Task: estimate the r2SCAN+U shifted to the HSE06 gap result for K<sub>3</sub>CrO<sub>4</sub> [Fmm2].
Answer: calculated onset above band gap 1.59 eV, onset of direct absorption at 10 per μm 4.15 eV, direct absorption at 589 nm 0.00 per μm and efficiency of an ideal solar cell 0.5 μm thick by direct absorption 0.1 %

Task: estimate the r2SCAN shifted to the HSE06 gap result for Na<sub>3</sub>Bi<sub>2</sub>NpS<sub>6</sub> [C2/m].
Answer: calculated onset above band gap 0.43 eV, onset of direct absorption at 10 per μm 3.81 eV, direct absorption at 589 nm 0.00 per μm and efficiency of an ideal solar cell 0.5 μm thick by direct absorption 9.2 %

Q: What does r2SCAN+rVV10 shifted to the HSE06 gap give for Ba<sub>4</sub>N<sub>2</sub>BrCl [R-3m]?
A: The calculated onset above band gap is 0.46 eV, the onset of direct absorption at 10 per μm is 2.97 eV, the direct absorption at 589 nm is 0.20 per μm and the efficiency of an ideal solar cell 0.5 μm thick by direct absorption is 13.5 %.

Task: estimate the r2SCAN+U+rVV10 shifted to the HSE06 gap result for Li<sub>2</sub>HgMnBr<sub>6</sub> [R3].
Answer: calculated onset above band gap 0.42 eV, onset of direct absorption at 10 per μm 3.26 eV, direct absorption at 589 nm 0.00 per μm and efficiency of an ideal solar cell 0.5 μm thick by direct absorption 4.0 %

Q: What does r2SCAN+rVV10 shifted to the HSE06 gap give for BaCaZnTe<sub>3</sub> [Cmcm]?
A: The calculated onset above band gap is 0.40 eV, the onset of direct absorption at 10 per μm is 3.39 eV, the direct absorption at 589 nm is 0.00 per μm and the efficiency of an ideal solar cell 0.5 μm thick by direct absorption is 11.3 %.

Task: estimate the r2SCAN+rVV10 shifted to the HSE06 gap result for FrRbVSe<sub>3</sub> [C2/m].
Answer: calculated onset above band gap 0.15 eV, onset of direct absorption at 10 per μm 3.31 eV, direct absorption at 589 nm 0.00 per μm and efficiency of an ideal solar cell 0.5 μm thick by direct absorption 10.5 %

Task: estimate the r2SCAN shifted to the HSE06 gap result for Na<sub>2</sub>Cu<sub>2</sub>PuS<sub>4</sub> [C2/m].
Answer: calculated onset above band gap 0.27 eV and efficiency of an ideal solar cell 0.5 μm thick by direct absorption 25.5 %

Task: estimate the r2SCAN+rVV10 shifted to the HSE06 gap result for AgCmTe<sub>2</sub> [P-42<sub>1</sub>m].
Answer: calculated onset above band gap 0.38 eV, onset of direct absorption at 10 per μm 2.26 eV, direct absorption at 589 nm 3.8 per μm and efficiency of an ideal solar cell 0.5 μm thick by direct absorption 20.6 %

Task: estimate the r2SCAN shifted to the HSE06 gap + SOC result for Na<sub>2</sub>YScTe<sub>4</sub> [P2/m].
Answer: calculated onset above band gap 0.67 eV, onset of direct absorption at 10 per μm 2.38 eV, direct absorption at 589 nm 3.2 per μm and efficiency of an ideal solar cell 0.5 μm thick by direct absorption 16.7 %

Q: What does r2SCAN shifted to the HSE06 gap give for Cs2K2IrO4 [C2/m]?
A: The calculated onset above band gap is 0.04 eV, the onset of direct absorption at 10 per μm is 3.94 eV, the direct absorption at 589 nm is 0.00 per μm and the efficiency of an ideal solar cell 0.5 μm thick by direct absorption is 6.8 %.

Q: What does r2SCAN+U shifted to the HSE06 gap give for NbWO<sub>5</sub> [C2/c]?
A: The calculated onset above band gap is 1.34 eV, the onset of direct absorption at 10 per μm is 2.87 eV, the direct absorption at 589 nm is 0.36 per μm and the efficiency of an ideal solar cell 0.5 μm thick by direct absorption is 15.4 %.

Task: estimate the r2SCAN shifted to the HSE06 gap result for Cs<sub>3</sub>KAg<sub>2</sub>F<sub>9</sub> [P-3m1].
Answer: calculated onset above band gap 0.04 eV, onset of direct absorption at 10 per μm 1.18 eV and efficiency of an ideal solar cell 0.5 μm thick by direct absorption 30.4 %